C9H13ClN2O2 (P-1, triclinic)
functional: r2SCAN
r2SCAN band gap without spin-orbit coupling: 1.98 eV

TlTi2(PO4)3 (R-3c)
functional: r2SCAN
r2SCAN band gap without spin-orbit coupling: 3.04 eV